- Co$_{9}$S$_{8}$ in Fm-3m, no. 225: the RPA on formation and cohesion (on r2SCAN's orbitals) (remark: from ferromagnetic hcp Co) random-phase-approximation (RPA) formation energy -0.39 eV atom⁻¹ [experimental value: formation enthalpy = -197 kcal/mol (298 K)]
- BeBr2 in Ibam: BLYP (remark: it relaxed far from the starting structure) calculated energy gap 5.51 eV
- AlCdSbTe in Pmn2$_{1}$, no. 31, temperature: 300, mass of: Al, mass: 120.0: Boltzmann equation in r2SCAN, with Al's mass set to 120 orientation-averaged phonon thermal conductivity at room temperature from the Boltzmann transport equation using r²SCAN and a modified mass for one element 5.76 W/m-K, phonon thermal conductivity κ$_{ph}$ in the highest-κ direction at room temperature, from the Boltzmann equation with r2SCAN and a modified mass for one element 6.68 W/m-K, r2SCAN BTE phonon thermal conductivity κ$_{ph}$ in the direction of poorest heat conduction at room temperature, with one element assigned a different mass 4.60 W/m-K, ratio of maximum to minimum directional lattice thermal conductivity at room temperature from the Boltzmann transport equation with r2SCAN and an altered atomic mass for one element 1.45, direction-averaged κ$_{L}$ at room temperature without isotope scattering (r2SCAN phonon BTE, modified atomic mass for one element) 5.81 W/m-K, average phonon linewidth-to-frequency ratio at room temperature from the r2SCAN Boltzmann transport equation with the mass of one element modified 1.32 %
- CaF2 in Fm-3m: r2SCAN meta-GGA calculated minimum direct band gap 8.29 eV [experimental value: smallest direct gap = 11.7 eV (fluorite, single crystal, Γ15-Γ1 interband transition, above exciton peak, reflection spectra)]
- SrAlNbO5 in C2/c, Ti substituting for Nb, 1 in 4: TM (remark: doubtful: it includes the strain energy of another functional's geometry) energy of substitution 1.57 eV
- amorphous Y43Si41Al16 oxide: HSE06 hybrid DFT (remark: a learned potential made the glass) calculated bandgap with tail states 5.841 eV
- CrPbO$_{4}$ in P2$_{1}$/c, no. 14: r2SCAN+rVV10 magnetic moment per atom 0.00 μB per atom
- CrLiSe$_{2}$ in R-3m, no. 166: WC magnetic moment per atom 0.75 μB per atom
- CdSb$_{2}$ in I4$_{1}$22, no. 98: r2SCAN+rVV10 shifted to the HSE06 gap calculated absorption threshold measured from the band-gap energy 0.45 eV, lowest photon energy with direct absorption coefficient α$_{dir}$ ≥ 10 μm⁻¹ 1.51 eV, optical absorption coefficient for vertical transitions at a wavelength of 589 nm 40 per μm, limiting efficiency of a 0.5-micrometre-thick solar cell based on the direct absorption spectrum 7.9 %
- SiO$_{2}$ in C222$_{1}$, no. 20: r2SCAN meta-GGA largest linear electro-optic coefficient 0.21 pm/V, (n³r)_max 0.67 pm/V, maximum electro-optic figure of merit n³r/ε (ε along the field) 0.17 pm/V
- beta-Si$_{3}$N$_{4}$, nearest-neighbor $\mathrm{Ge_{Si}}$–$\mathrm{P_{Si}}$ pair: PBE0 (+1/−1) level relative to the valence band maximum 4.35 eV
- Fe$_{2}$ZrYGe$_{2}$C in Cm, no. 8: r2SCAN meta-GGA worst-axis ρ$_{0λ}$ 35.6 ×10⁻¹⁶ Ω m²
- ScP2O7 in P21: r2SCAN shifted to the HSE06 gap principal refractive index at 589 nm (8° from a) 1.51, index of refraction along b at a wavelength of 589 nm 1.28, index of refraction at 589 nm almost perpendicular to the ab-plane 1.39
- Al$_{4}$NiCo$_{2}$ in R-3m, no. 166: r2SCAN meta-GGA interband part of Im ε(ω) at a photon energy of 0.5 eV 30, interband part of Im ε(ω) at a photon energy of 0.75 eV 36, interband part of Im ε(ω) at a photon energy of 1 eV 35, interband part of Im ε(ω) at a photon energy of 1.25 eV 36, interband part of Im ε(ω) at a photon energy of 1.5 eV 27, interband part of Im ε(ω) at a photon energy of 2 eV 13
- Ca3Pt4Si4 in Immm, (010) surface, ending in Ca3Pt4Si4 over Ca3Pt4Si4: r2SCAN meta-GGA displacement of surface calcium atoms away from the middle of the slab -0.14 angstrom
- PuMn$_{2}$CsBr$_{8}$ in R-3, no. 148: r2SCAN+U+rVV10 Mn spin moment magnitude (with SOC) 4.36 μ_B, Pu spin moment magnitude (with SOC) 4.65 μ_B
- Ni$_{5}$Y$_{2}$B$_{4}$ in C2/m, no. 12: r2SCAN meta-GGA interband part of Im ε(ω) at a photon energy of 0.5 eV 57, interband part of Im ε(ω) at a photon energy of 0.75 eV 40, interband part of Im ε(ω) at a photon energy of 1 eV 31, interband part of Im ε(ω) at a photon energy of 1.25 eV 29, interband part of Im ε(ω) at a photon energy of 1.5 eV 25, interband part of Im ε(ω) at a photon energy of 2 eV 14
- V$_{4}$SrO$_{10}$ in P-1, no. 2: r2SCAN+U (remark: without LO-TO splitting) highest-frequency Γ mode without LO–TO splitting 1030 cm⁻¹
- BaAl4O7 in Pnma, at 300 K: r2SCAN meta-GGA lattice contribution to the thermal conductivity parallel to a 2.1 W/m-K, κ$_{L}$,b 1.5 W/m-K, κ$_{L}$ along c 2.7 W/m-K
- NiCoFe$_{2}$N in P4/mmm, no. 123: r2SCAN with spin–orbit coupling orbital magnetic moment of nitrogen with spins along the a axis 0.002 μ_B
- C₃H₈CaNO₇P in P2₁, monoclinic: r2SCAN+rVV10 ΔE$_{hull}$ 98 meV atom⁻¹, cohesion energy 4.73 eV atom⁻¹, density ρ 2.12 g/cm3
- cubic double perovskite TaAlSr$_{2}$O$_{6}$: HSE06 hybrid DFT calculated energy gap 5.21 eV
- Ga$_{4}$Pd$_{3}$RhSr$_{2}$ in P-4m2, no. 115: r2SCAN meta-GGA V/N 19.6 A^3/atom
- Al$_{5}$InBa$_{5}$ in P-6m2, no. 187, neutral $\mathrm{V_{Ba}}$ (5-fold site), 33-atom cell, μ$_{i}$ = μ$_{i}$(pure element): r2SCAN meta-GGA E$_{form}$ 1.93 eV